Simulation summary

Compound, Space group, Method, Result
Al2 As1 In3 Sb4, #160, HISS, "volume of the conventional unit cell (hexagonal axes, 30 atoms) 924.2 Å³"
Mn1 Ni1 O4 Zn1, #74, r2SCAN+U, cell volume V (Z = 4) 284.5 Å³
LaMnSi2, Cmcm, DFT (PBEsol), volume of the conventional unit cell (Z = 4) 287.2 Å³
Ag1 Cu3 Ge2 S4 Te2, #1, DFT (r2SCAN), unit-cell volume 262.3 Å³; number of formula units Z 1
Ge5SiN8, Pm, MACE-MPA-0 (machine-learned potential), cell volume V 172.2 Å³; number of atoms in the cell 14; volume per atom 12.30 Å³
In4GaScN6, Pmm2, GFN1-xTB (tight binding), unit cell volume 159.5 Å³; number of atoms in the cell 12
CdAt2, C2/m, DFT (LDA), cell volume (Z = 4) 445.6 Å³
Fe5 Na2 O8, #81, DFT (r2SCAN), unit-cell volume (15 atoms) 199.9 Å³; volume per atom 13.33 Å³
HfZrC2, P4/mmm, DFT (LDA), cell volume 49.08 Å³; number of atoms in the cell 4
zinc-blende SiGe, -, DFT (LDA), volume of the conventional unit cell 164.7 Å³; number of formula units Z 4
zinc-blende gallium arsenide, -, RPBE, unit cell volume 196.0 Å³; number of formula units Z 4
Ag4 Al1, #198, DFT (r2SCAN), cell volume 337.4 Å³; number of formula units Z 4
O3 Pr1 V1, #221, SevenNet-l3i5 (machine-learned potential), volume of the conventional unit cell 61.20 Å³; number of atoms in the cell 5
Ir1 Zn1 Zr2, #225, DFT (r2SCAN), unit cell volume (16 atoms) 290.4 Å³
O6 Pt1 S1 Sr1, #149, r2SCAN+D3(BJ)-ATM, cell volume V (9 atoms) 110.9 Å³
defect chalcopyrite HgAl2Se4, #82, DFT (LDA), unit cell volume (Z = 2) 341.6 Å³